r2SCAN+U predicts that tetragonal TaMoO4 (I41md) has a quadrupole coupling size (Mo) of 7.05 MHz and a highest NQR line (Mo) of 2.06 MHz. r²SCAN predicts that orthorhombic CaHf2N3 (Immm) has a quadrupole coupling size (Hf) of 1427 MHz and a highest NQR line (Hf) of 301 MHz. r2SCAN+rVV10 predicts that monoclinic TlAgZrSe3 (P21/m) has a quadrupole coupling size (Zr) of 16.9 MHz and a highest NQR line (Zr) of 4.76 MHz. r²SCAN gives orthorhombic Gd3Mg2Au3Al (Amm2) a quadrupole coupling size (Al) of 1.57 MHz and a highest NQR line (Al) of 0.470 MHz. r2SCAN+rVV10 predicts that orthorhombic C8H20BNaO4 (P21212) has a quadrupole coupling size (B) of 0.243 MHz and a highest NQR line (B) of 0.121 MHz. r2SCAN+U gives monoclinic CsMnP4O12 (P21) a quadrupole coupling size (Mn) of 40.7 MHz and a highest NQR line (Mn) of 11.9 MHz. r²SCAN gives Hf2PtAl3 (P63/mmc) a quadrupole coupling size (Al) of 3.90 MHz and a highest NQR line (Al) of 1.14 MHz. r2SCAN+rVV10 predicts that orthorhombic Rb2BeMnS4 (Fddd) has a quadrupole coupling size (Be) of 0.016 MHz, a highest NQR line (Be) of 0.008 MHz, a field gradient Vzz (Mn) of 1.23 ×10²¹ V/m², a field gradient's asymmetry (Mn) of 0.34, a quadrupole coupling size (Mn) of 9.81 MHz and a highest NQR line (Mn) of 2.88 MHz. r²SCAN gives orthorhombic ScTi2Sb (Cmcm) a quadrupole coupling size (Sb) of 49.9 MHz and a highest NQR line (Sb) of 15.0 MHz. r²SCAN predicts that orthorhombic ScPtGa (Pnma) has a quadrupole coupling size (Ga) of 43.5 MHz and a highest NQR line (Ga) of 21.8 MHz. r²SCAN predicts that tetragonal V2Co2Pd (P4/mbm) has a quadrupole coupling size (Co) of 43.3 MHz, a highest NQR line (Co) of 9.12 MHz, a field gradient Vzz (Pd) of 1.00 ×10²¹ V/m², a field gradient's asymmetry (Pd) of 0.00, a quadrupole coupling size (Pd) of 16.0 MHz and a highest NQR line (Pd) of 4.80 MHz. r²SCAN predicts that tetragonal SrCaTc2O8 (I-4) has a quadrupole coupling size (Ca) of 0.198 MHz and a highest NQR line (Ca) of 0.042 MHz. r²SCAN gives BaMgGaAl2 (Imm2) a quadrupole coupling size (Mg) of 5.59 MHz, a highest NQR line (Mg) of 1.66 MHz, a field gradient Vzz (Ga) of 1.89 ×10²¹ V/m², a field gradient's asymmetry (Ga) of 0.95, a quadrupole coupling size (Ga) of 7.82 MHz and a highest NQR line (Ga) of 4.46 MHz. r2SCAN+rVV10 gives RbAg2AsS4 (I222) a quadrupole coupling size (S) of 34.5 MHz and a highest NQR line (S) of 18.1 MHz. r2SCAN+U gives monoclinic Ca2CoSbO6 (P21/c) a quadrupole coupling size (Co) of 186 MHz, a highest NQR line (Co) of 39.9 MHz, a field gradient Vzz (Sb) of 8.09 ×10²¹ V/m², a field gradient's asymmetry (Sb) of 0.30, a quadrupole coupling size (Sb) of 106 MHz and a highest NQR line (Sb) of 31.3 MHz. r²SCAN gives Ba2Pt4Zn3In (P-4m2) a quadrupole coupling size (In) of 9.11 MHz and a highest NQR line (In) of 1.52 MHz. r2SCAN+rVV10 predicts that TiV2S6 (C2/m) has a quadrupole coupling size (V) of 5.22 MHz and a highest NQR line (V) of 1.11 MHz. r2SCAN+rVV10 gives CeMgI6 (P-31m) a quadrupole coupling size (I) of 288 MHz and a highest NQR line (I) of 79.6 MHz. r²SCAN predicts that orthorhombic Y3CuS (Pnma) has a quadrupole coupling size (S) of 1.27 MHz and a highest NQR line (S) of 0.649 MHz. r2SCAN+rVV10 predicts that C17H16OS (P-1) has a quadrupole coupling size (S) of 44.7 MHz and a highest NQR line (S) of 23.5 MHz. r2SCAN+rVV10 predicts that rhombohedral NaBiTe2 (R-3m) has a quadrupole coupling size (Bi) of 28.8 MHz, a highest NQR line (Bi) of 4.81 MHz, a field gradient Vzz (Te) of -1.13 ×10²¹ V/m² and a field gradient's asymmetry (Te) of 0.00. r²SCAN gives orthorhombic Sr2PdPt2 (Immm) a quadrupole coupling size (Pd) of 112 MHz and a highest NQR line (Pd) of 30.3 MHz. r²SCAN predicts that orthorhombic LaPd8Bi2 (Immm) has a quadrupole coupling size (Bi) of 213 MHz and a highest NQR line (Bi) of 35.1 MHz. r²SCAN gives rhombohedral Sc2AsSe (R-3m) a quadrupole coupling size (As) of 2.83 MHz, a highest NQR line (As) of 1.41 MHz, a field gradient Vzz (Se) of -0.04 ×10²¹ V/m² and a field gradient's asymmetry (Se) of 0.00. r²SCAN predicts that tetragonal Y3MgNi2 (P4/mmm) has a quadrupole coupling size (Ni) of 1.87 MHz and a highest NQR line (Ni) of 0.934 MHz. r²SCAN gives Mg7PdIn2 (C2/c) a quadrupole coupling size (In) of 163 MHz and a highest NQR line (In) of 25.9 MHz. r2SCAN+rVV10 predicts that triclinic C9H15NO7S (P1) has a quadrupole coupling size (S) of 11.0 MHz and a highest NQR line (S) of 5.76 MHz. r2SCAN+rVV10 predicts that trigonal TaNbCSe2 (P3m1) has a quadrupole coupling size (Nb) of 21.5 MHz, a highest NQR line (Nb) of 3.58 MHz, a field gradient Vzz (C) of 0.15 ×10²¹ V/m² and a field gradient's asymmetry (C) of 0.00. r2SCAN+rVV10 predicts that tetragonal niobium oxytribromide (P-421m) has a quadrupole coupling size (O) of 1.03 MHz and a highest NQR line (O) of 0.304 MHz. r²SCAN predicts that orthorhombic ScCuP2 (Fmm2) has a quadrupole coupling size (Cu) of 4.96 MHz and a highest NQR line (Cu) of 2.48 MHz. r²SCAN predicts that monoclinic LaThNi2 (P21/m) has a quadrupole coupling size (Th) of 1225 MHz and a highest NQR line (Th) of 366 MHz. r²SCAN gives orthorhombic Cu6AlGe (Pmm2) a quadrupole coupling size (Ge) of 11.0 MHz and a highest NQR line (Ge) of 1.83 MHz.